{"formula": "TiTa2W4", "sg": "C2/m", "xc": "PBEsol", "cell volume V (Z = 2) [Å³]": 226.7, "volume per atom [Å³]": 16.19}
{"formula": "InMgIBrCl", "sg": "Pmmm", "xc": "HSE06", "unit cell volume (Z = 1) [Å³]": 154.1}
{"formula": "zinc-blende ZnSe", "sg": "F-43m", "xc": "RPBE", "unit cell volume (8 atoms) [Å³]": 196.1}
{"formula": "Co3Ag2Cu3", "sg": "P3m1", "xc": "PBEsol", "unit cell volume [Å³]": 99.80, "number of formula units Z": 1}